Computed values

Cr2Se5Sn [Cmc2_1] | PET-OMat, harmonic, at constant volume, on a structure that the potential relaxed and DFT didn't | MLIP harmonic C_V(298 K): 190.4 J/(mol K)
AlNi2SbZr2 [I-42d] | r2SCAN | heat capacity C_v at 50 K: 27.0 J/(mol K) | heat capacity C_v at 100 K: 81.0 J/(mol K) | heat capacity C_v at 200 K: 125.4 J/(mol K) | heat capacity C_v at 298 K: 138.0 J/(mol K) | heat capacity C_v at 600 K: 146.4 J/(mol K) | heat capacity C_v at 1000 K: 148.8 J/(mol K)
Co2Mo2W [I4mm] | PBEsol+DMFT | coefficient of the T-linear term in the electronic heat capacity: 20.725 mJ/(mol K²)
Br5ClCs2Th [I4mm] | r²SCAN+rVV10 | heat capacity C_v at 50 K: 146.7 J/(mol K) | heat capacity C_v at 100 K: 191.7 J/(mol K) | heat capacity C_v at 200 K: 214.2 J/(mol K) | heat capacity C_v at 298 K: 219.6 J/(mol K) | heat capacity C_v at 600 K: 223.2 J/(mol K) | heat capacity C_v at 1000 K: 224.1 J/(mol K)
AsIn4P2Sb [I-4] | r2SCAN | lowest zone-center optical phonon frequency (negative if imaginary): 54.67 cm^-1 | linear CTE α_avg (300 K): 5.008 ×10⁻⁶ K⁻¹ | Grüneisen constant γ at 300 K: 0.643 | molar heat capacity at constant pressure and 300 K: 187.12 J/(mol K) | entropy (298.15 K): 290.32 J/(mol K)
stannite CdCu2S4Sn [I-42m], element: Sn | PBEsol, harmonic | top-to-bottom frequency ratio of the lowest-lying gap in the PBEsol phonon spectrum (1 when there is no gap): 1.56 | harmonic ZPVE at the GGA-PBEsol level: 35.0 meV atom⁻¹ | harmonic lattice entropy at 298 K from PBEsol phonons: 268.0 J/(mol K) | PBEsol tin phonon band center: 136 cm^-1 | mean force constant of Sn (PBEsol): 193 N/m | single-axis r.m.s. vibration amplitude of tin at 0 K calculated with the PBEsol functional: 0.0391 Å
AuY [Cmcm] | r2SCAN | lattice vibrational entropy at 50 K: 15.2 J/(mol K) | lattice vibrational entropy at 100 K: 39.2 J/(mol K) | lattice vibrational entropy at 200 K: 70.2 J/(mol K) | lattice vibrational entropy at 298 K: 89.4 J/(mol K) | lattice vibrational entropy at 600 K: 124.0 J/(mol K) | lattice vibrational entropy at 1000 K: 149.4 J/(mol K)
PbEuCu2F8 [I422] | r2SCAN | convex hull distance ΔE_hull: 11 meV atom⁻¹ | cohesive energy of the solid: 4.32 eV/atom | electronic DOS g(E_F): 0.64 per eV per atom | Sommerfeld parameter γ from the bare DOS at E_F: 18.2 mJ/(mol K²) | ρ_calc: 6.23 g/cm^3 | heat of formation with spin-orbit effects included: -2.638 eV/atom